Calculated properties

Crystal	Symmetry	Theory	Mean bond length at the Br site for 6-fold coordination [angstrom]	Mean bond length at the I site for 6-fold coordination [angstrom]
BrFrITl	P2/m, #10	DFT (r2SCAN)	3.653	3.656